Calculated properties

rhombohedral RbIn(CO₃)₂ (space group R-3m) by r²SCAN+rVV10 → volume of the unit cell (hexagonal axes, Z = 3) 401.1 Å³